First-principles data

BeTlCl3 in C2/m was studied in r2SCAN+rVV10, where its cell volume V (20 atoms) equals 480.1 Å³ and its volume per atom equals 24.00 Å³.

Within r²SCAN, Y5Si2O12 in C2/m is found to have a unit-cell volume (Z = 2) of 461.9 Å³ and a volume per atom of 12.15 Å³.

SiO2 in P6222 was studied in WC, where its unit-cell volume equals 126.1 Å³ and its number of atoms in the cell equals 9.

Within HSE, Hf4Zr in I4/m is found to have a unit-cell volume of 230.5 Å³ and a number of formula units Z of 2.

Within r²SCAN, Sc4Ni2Cu in R-3m is found to have a unit-cell volume (hexagonal axes) of 372.8 Å³ and a number of formula units Z of 3.

Within r²SCAN, Sc4AuZnC2 in P-6m2 is found to have a unit cell volume (8 atoms) of 135.5 Å³.

YSc2 in C2/m was studied in r²SCAN, where its volume of the conventional unit cell (12 atoms) equals 332.5 Å³.

Nb2Ru4Mo3 in P-3m1 was studied in PET-OMAD-S (machine-learned potential), where its unit cell volume equals 136.0 Å³, its number of atoms in the cell equals 9 and its volume per atom equals 15.11 Å³.

Within r²SCAN, Sc2NiPd in P4/mmm is found to have a conventional cell volume (4 atoms) of 67.28 Å³.

Within PET-MAD-S 1.6 (machine-learned potential), NaLaZnCd3P4 in Pm is found to have a unit-cell volume (Z = 1) of 223.4 Å³.

SiGe5N8 in Cc was studied in DFT-LDA, where its conventional cell volume equals 653.0 Å³ and its number of formula units Z equals 4.

EuCo2As2 in I4/mmm was studied in GGA-PBE, where its conventional cell volume (10 atoms) equals 170.0 Å³.

Within GGA-PBEsol, Co5Ge2Si3 in P2/m is found to have a volume of the conventional unit cell of 110.7 Å³ and a number of atoms in the cell of 10.

Within r²SCAN, Pt2Zn13 in P-1 is found to have a unit-cell volume (Z = 1) of 217.1 Å³ and a volume per atom of 14.47 Å³.

Within HSE, MgZn3O4 in Cm is found to have a cell volume V of 190.4 Å³, a number of formula units Z of 2 and a volume per atom of 11.90 Å³.

Mg2VN2F in P63/mmc was studied in r²SCAN, where its conventional cell volume (Z = 2) equals 117.5 Å³.